First-principles data

## Mg₈PdSi₂ [C2/m]
r²SCAN results
product of resistivity and electron mean free path along the least favourable axis: 34.6 ×10⁻¹⁶ Ω m²

## diamond-cubic Ge [Fd3̄m], substitutional P (P_Ge), in the growth that favours it most
r²SCAN with HSE06 band edges results
formation energy for EF in the middle of the band gap: 0.58 eV

## Cs₂NaPO₄ [P2₁/m]
r²SCAN results
EFG tensor eigenvalue Vzz for Na: 0.54 ×10²¹ V/m²
asymmetry parameter of the electric field gradient at Na: 0.09
Na NQCC (absolute value): 1.37 MHz
highest pure quadrupole resonance frequency of sodium: 0.684 MHz
EFG tensor eigenvalue Vzz for P: -0.62 ×10²¹ V/m²
asymmetry parameter of the electric field gradient at P: 0.32

## Pmmn Cu3Sn(021) on P63/mmc MoSe2(0001)
r²SCAN+rVV10 results
closest atomic contact across the interface: 2.54 Å
interfacial dipole energy: 0.05 eV

## Be₄Se₃S [I4mm]
r²SCAN results
remark: doubtful: it includes the strain energy of another functional's geometry
ΔEf: -0.9 eV/atom

## Hf₂FeCu₃Al₂ [P3m1]
r²SCAN with spin–orbit coupling results
local orbital moment on Fe for spin quantisation along the c axis: 0.033 Bohr magnetons
mL(Fe) with spins along the a direction: 0.033 Bohr magnetons

## CaBr₃ [P1̄]
r²SCAN results
total (electronic + ionic) dielectric constant: 11

## Ca₂RuIr₃Si₄ [P4̄m2]
MS0 results
N(E) within ~0.4 eV of EF: 0.441 states/eV per atom